Computed values

r2SCAN predicts that ZnBa3 [P4/mmm] has a volume of the conventional unit cell (Z = 1) of 197.1 Å³.
r2SCAN predicts that NbTi4Ge3 [I4/mcm] has a volume of the conventional unit cell of 515.8 Å³ and a number of formula units Z of 4.
LDA predicts that L10 AlTi has a volume of the conventional unit cell (2 atoms) of 30.64 Å³ and a volume per atom of 15.32 Å³.
PET-OMAD-S (machine-learned potential) predicts that Zr3Li [P63/mmc] has a volume of the conventional unit cell (Z = 2) of 162.7 Å³.
r2SCAN predicts that MgCuPI [Pmm2] has a volume of the conventional unit cell of 103.2 Å³ and a number of formula units Z of 1.
r2SCAN gives AlGaAsSb [P2/m] a volume of the conventional unit cell of 212.8 Å³ and a number of formula units Z of 2.
r2SCANh gives FeB-type HfSi [Pnma] a volume of the conventional unit cell of 135.0 Å³, a number of formula units Z of 4 and a volume per atom of 16.88 Å³.
r2SCAN+U gives CuSr2F6 [Cmce] a volume of the conventional unit cell of 536.0 Å³ and a number of atoms in the cell of 36.